Calculated properties

According to r²SCAN, Bi2Cu2HfO4Se2 (I4/mmm) has a cell volume V (Z = 2) of 337.0 Å³. At the PET-MAD-S 1.6 (machine-learned potential) level, chalcopyrite SnCdSb2 shows a cell volume V of 558.1 Å³ and a number of atoms in the cell of 16. According to PBEsol, YAcNa2S4 (P2/m) has a cell volume V (8 atoms) of 195.3 Å³. At the HSE06 level, PtCu5 (P2/m) shows a cell volume V of 75.70 Å³ and a number of formula units Z of 1. At the PET-MAD-S 1.6 (machine-learned potential) level, La2Au2SnAs (P-6m2) shows a cell volume V (Z = 1) of 152.3 Å³ and a volume per atom of 25.39 Å³. According to GFN1-xTB (tight binding), In5P4As (I-4m2) has a cell volume V of 537.6 Å³ and a number of atoms in the cell of 20. At the PBEsol level, zinc-blende BP shows a cell volume V (8 atoms) of 92.41 Å³ and a volume per atom of 11.55 Å³. According to PBEsol, CdP4 (P21/c) has a cell volume V (Z = 2) of 200.7 Å³. According to r²SCAN, AlIn3O6 (R3) has a cell volume V (hexagonal axes) of 347.0 Å³, a number of formula units Z of 3 and a volume per atom of 11.57 Å³. According to HSE06, LaSF (Pnma) has a cell volume V of 272.6 Å³ and a number of formula units Z of 4. At the PET-OMat-S (machine-learned potential) level, RuNb3TaN5 (P3m1) shows a cell volume V of 109.6 Å³ and a number of atoms in the cell of 10. According to r2SCAN+U+rVV10, ramsdellite MnO2 has a cell volume V (12 atoms) of 117.8 Å³. At the PBEsol level, MnNaF3 (Pm-3m) shows a cell volume V (5 atoms) of 69.67 Å³ and a volume per atom of 13.93 Å³. According to r²SCAN, InAcSb2 (Cmcm) has a cell volume V of 538.2 Å³ and a number of formula units Z of 4. At the PBEsol level, SnZrTi2O8 (I-4) shows a cell volume V of 255.6 Å³, a number of formula units Z of 2 and a volume per atom of 10.65 Å³. According to r²SCAN, Zn5Se4Te (Immm) has a cell volume V of 395.3 Å³ and a number of formula units Z of 2. According to PBE, MgTe (F-43m) has a cell volume V of 275.5 Å³ and a number of formula units Z of 4. At the PBEsol level, Cs2ZrI3Cl3 (Fmm2) shows a cell volume V (36 atoms) of 1365 Å³. According to PBEsol, LiNa3F4 (Pm-3m) has a cell volume V of 92.10 Å³ and a number of atoms in the cell of 8. At the rev-vdW-DF2 level, Sn3HfS3Se5 (P3m1) shows a cell volume V of 297.5 Å³ and a number of formula units Z of 1. According to PBEsol, NaCaCdBi (F-43m) has a cell volume V (16 atoms) of 438.3 Å³. According to PBEsol, ZrCo2P2 (Fmmm) (remark: doubtful: it relaxed to a cell whose proportions differ from the given one's by over 8%) has a cell volume V of 248.7 Å³ and a number of atoms in the cell of 20. At the PET-OMAD-S (machine-learned potential) level, double perovskite TiCa2SiO6 shows a cell volume V (Z = 4) of 405.5 Å³. According to r²SCAN, TlBiSTe (R3m) has a cell volume V (hexagonal axes, 12 atoms) of 378.3 Å³.